First-principles data

trigonal Ga$_2$AlP$_2$As in P3m1, no. 156, (0001) plane strained biaxially by +2.4%
functional: DFT (r2SCAN)
out-of-plane strain ε$_⊥$ for the (0001) orientation: -1.016 %